Computed values

Formula, Space group, System, Method, Result
"cubic C(111) on an orthorhombic InS(010) substrate, lattice match 2", -, -, r2SCAN+rVV10 with HSE06 band edges, valence band offset Ev(C) − Ev(InS) -0.704 eV; conduction band offset Ec(C) − Ec(InS) 2.71 eV
AgPSe3F6, C2/m, holes, HSE06+SOC, Seebeck coefficient α for a doping density of 1e+18/cm³ at 900 K 781 μV K⁻¹; Seebeck coefficient α for a doping density of 1e+19/cm³ at 900 K 583 μV K⁻¹; Seebeck coefficient α for a doping density of 1e+20/cm³ at 900 K 385 μV K⁻¹; Seebeck coefficient α for a doping density of 1e+21/cm³ at 900 K 195 μV K⁻¹